Computed values

crystal, space group, theory, r.m.s. velocity on the Fermi surface [10⁵ m/s], plasma frequency for light polarized along a [eV], plasma energy along the b direction [eV], Drude plasma frequency for E ∥ c [eV]
Mg-Ag-Au compound MgAg5Au4, "P-1, no. 2", r2SCAN, 11.96, 7.74, 7.38, 7.42